Calculated properties

At the r2SCAN+rVV10 level, In5SnBi2 (space group Pbam, no. 55) shows an indium 5s density of states at the Fermi energy per eV per indium atom of 0.13, an indium 5p density of states at the Fermi energy per eV per indium atom of 0.25, a tin 5s density of states at the Fermi energy per eV per tin atom of 0.072, a tin 5p density of states at the Fermi energy per eV per tin atom of 0.39, a bismuth 6s density of states at the Fermi energy per eV per bismuth atom of 0.040 and a bismuth 6p density of states at the Fermi energy per eV per bismuth atom of 0.47.